| compound | symmetry | functional | result |
|---|---|---|---|
| CuSeF6 | P-1 | DFT-r2SCAN | energy separation to the next valence band of the same spin 0.46 eV |
| O5 P1 Ru1 | C2/c, no. 15 | DFT-r2SCAN | energy separation to the next valence band of the same spin 0.00 eV |
| Cs1 Ni1 Se3 Th1 | P-1, no. 2 | r²SCAN+rVV10 | energy separation to the next valence band of the same spin 0.04 eV |
| Ce3 Rb3 Se8 Th1 | R-3m, no. 166 | r²SCAN+rVV10 | energy separation to the next valence band of the same spin 0.00 eV; absolute VBM↑–VBM↓ separation 0.02 eV |
| K1 Mn1 S3 V1 | Cmcm, no. 63 | DFT-r2SCAN | energy separation to the next valence band of the same spin 0.39 eV |
| Ce1 K1 O12 P4 | P2_1, no. 4 | r²SCAN+U | energy separation to the next valence band of the same spin 0.00 eV; absolute VBM↑–VBM↓ separation 2.77 eV |
| Al1 F8 Hg1 Li2 | Cmmm, no. 65 | DFT-r2SCAN | energy separation to the next valence band of the same spin 0.08 eV |